Zr2N2S (P-3m1), holes
functional: HSE06 + SOC
Seebeck coefficient at 600 K and a carrier concentration of 1e+18 cm⁻³: 491 uV/K
Seebeck coefficient at 600 K and a carrier concentration of 1e+19 cm⁻³: 297 uV/K
Seebeck coefficient at 600 K and a carrier concentration of 1e+20 cm⁻³: 130 uV/K
Seebeck coefficient at 600 K and a carrier concentration of 1e+21 cm⁻³: 50 uV/K